Computed values

| crystal | space group | case | theory | result |
|---|---|---|---|---|
| titanium aluminum carbide 312 MAX phase | - | - | r2SCAN+rVV10 | C<sub>33</sub> 324 GPa; C<sub>44</sub> 132 GPa; C<sub>66</sub> 152 GPa |
| Y-Sc-Al compound YSc<sub>2</sub>Al | Immm, no. 71 | - | r2SCAN | mean Y Bader volume 19.9 Å³; mean Sc Bader volume 18.1 Å³; mean Al Bader volume 36.5 Å³ |
| tetragonal barium peroxide | - | nitrogen substituting for oxygen | HSE06 | transition level ε(1+/0) measured down from the CBM 2.58 eV; transition level ε(0/1-) measured from the VBM 2.78 eV; transition level ε(0/1-) measured down from the CBM 1.03 eV |
| CdCr2PaO8 | I-4m2 | - | r2SCAN+U | V<sub>zz</sub> at the Cd nucleus 5.21 ×10²¹ V/m²; asymmetry parameter η of the Cd EFG tensor 0.00 |
| Sn<sub>3</sub>Ge<sub>2</sub>Si<sub>7</sub> | P3m1, no. 156 | - | HISS | computed maximum gap around the Fermi energy 0.972 eV; computed E<sub>gap</sub> (HOMO-LUMO) 0.972 eV |
| Al<sub>3</sub>F<sub>11</sub> (aluminum fluoride) | P2<sub>1</sub>/c, no. 14 | - | an optimally tuned hybrid | computed band-gap energy 12.43 eV |
| orthorhombic magnesium tin nitride | - | cobalt substituting for tin | r2SCAN with HSE06 band edges | transition level ε(2+/1+) measured down from the CBM 2.12 eV; transition level ε(1+/0) measured from the VBM 1.03 eV; transition level ε(1+/0) measured down from the CBM 1.24 eV; transition level ε(0/1-) measured from the VBM 1.78 eV |
| Sc-Pd-Al compound ScPd<sub>2</sub>Al<sub>2</sub> | C2/m, no. 12 | - | r2SCAN | product of resistivity and electron mean free path along the least favourable axis 23.9 ×10⁻¹⁶ Ω m² |